Calculated properties

| Compound | Space group | Method | Unit cell volume (Z = 4) [Å³] | Volume per atom [Å³] |
|---|---|---|---|---|
| Ca6HfO8 (calcium hafnium oxide) | Fm-3m | r2SCAN meta-GGA | 865.2 | 14.42 |